At the r2SCAN-L level, palladium monotelluride (P63mc, No. 186) shows a conventional cell volume (4 atoms) of 106.9 Å³.
At the r2SCAN level, CaNiO3 (Cmcm, No. 63) shows a unit cell volume (20 atoms) of 199.0 Å³.